First-principles data

Ni₂CoSi (Fm3̄m) | SevenNet-l3i5 (machine-learned potential) | unit cell volume 167.4 Å³ | number of atoms in the cell 16 | volume per atom 10.47 Å³
Sn₂Ta₆As (P6̄2m) | HSEsol | unit cell volume 160.8 Å³ | number of atoms in the cell 9
Co₂LuSi₂ (I4/mmm) | PBEsol | unit cell volume 137.4 Å³ | number of formula units Z 2
delafossite silver ferrite (R3̄m) | r2SCAN | unit cell volume (hexagonal axes, 12 atoms) 148.4 Å³ | volume per atom 12.37 Å³
ordered W₀.₅Mo₀.₅ (P2₁/m) | EAM (force field) | unit cell volume (4 atoms) 63.38 Å³
Li₂TeCl₆ (Pnnm) | r2SCAN+rVV10 | unit cell volume 404.5 Å³ | number of atoms in the cell 18 | volume per atom 22.47 Å³
GaZr₃C (Pm3̄m) | r2SCAN-L | unit cell volume 91.06 Å³ | number of formula units Z 1
L10 IrTa | rMS-RPBEl | unit cell volume (Z = 1) 31.37 Å³
BaCu3As2 (C2/m) | r2SCAN | unit cell volume (24 atoms) 465.6 Å³
Hg2AsCl (P3m1) | PBE (remark: doubtful) | unit cell volume (4 atoms) 129.8 Å³
NaGaSiO4 (P63) | r2SCAN | unit cell volume (42 atoms) 543.1 Å³ | volume per atom 12.93 Å³
SnHfO₄ (P2/c) | HSE06 | unit cell volume (Z = 2) 144.7 Å³
W4Ag (I4/mmm) | r2SCAN | unit cell volume 162.4 Å³ | number of atoms in the cell 10
ordered In₀.₂₅Ga₀.₂₅Al₀.₅Sb (I4̄) | HSE06 | unit cell volume 488.9 Å³ | number of atoms in the cell 16
GePb₃ (P4̄m2) | PET-MAD-S 1.6 (machine-learned potential) | unit cell volume 146.5 Å³ | number of atoms in the cell 4
TaMnNi5Rh (Pmmm) | MACE-MPA-0 (machine-learned potential) | unit cell volume 99.83 Å³ | number of atoms in the cell 8
MoMnTa₈ (P1̄) | r2SCAN | unit cell volume 170.4 Å³ | number of formula units Z 1
LaTiAu2Ga (I-4m2) | PBEsol | unit cell volume 207.4 Å³ | number of formula units Z 2
Fe₂BeSi (P4/mmm) | PBEsol | unit cell volume 37.90 Å³ | number of formula units Z 1 | volume per atom 9.475 Å³
ZnCdSe2 (P4/mmm) | r2SCAN | unit cell volume 84.30 Å³ | number of formula units Z 1
Pt₃Cs₂Se₄ (Fmmm) | MACE-MPA-0 (machine-learned potential) | unit cell volume 1126 Å³ | number of atoms in the cell 36
LiBa₂ (I4/mcm) | PET-MAD-S 1.6 (machine-learned potential) | unit cell volume 601.9 Å³ | number of atoms in the cell 12
Fe₃Ge (Pm3̄m) | SevenNet-0 (machine-learned potential) | unit cell volume (4 atoms) 48.61 Å³
NiIr3O6 (P2/m) | r2SCAN | unit cell volume (Z = 1) 109.7 Å³